First-principles data

crystal & space group & theory & light transmittance τ$_v$ of a 10 nm layer [%] & width of the photon-energy range with hyperbolic dispersion [eV] & avg. Im ε$_{inter}$ for λ from 800 to 2500 nm \\
\hline
Cu3CoS4 & I-42m & r2SCAN & 53 & 0.00 & 11 \\
BaLa3S4 & P63/mmc & r2SCAN+rVV10 & 82 & 0.00 & 12 \\
Ba2BiHfO6 & I4/m, no. 87 & r2SCAN & 73 & 0.02 & 0.00 \\
HfTi5N6 & C2/m & r2SCAN & 71 & 0.00 & 12 \\
tetragonal InF & P4/nmm, no. 129 & r2SCAN+rVV10 & 25 & 0.67 & 0.02 \\
orthorhombic YHf$_2$N$_3$ & Immm, no. 71 & r2SCAN & 81 & 0.00 & 8.9 \\
3R-CaSi$_2$ & - & r2SCAN & 31 & 0.06 & 2.1 \\
BaPdZnAl & R3m & r2SCAN & 51 & 0.00 & 22 \\